* Ba$_{2}$NAt (R$\bar{3}$m): r2SCAN+rVV10 formation enthalpy -1.20 eV per atom
* Ca$_{4}$Nb$_{2}$O$_{9}$ (P$\bar{1}$): r2SCAN meta-GGA formation enthalpy -3.22 eV per atom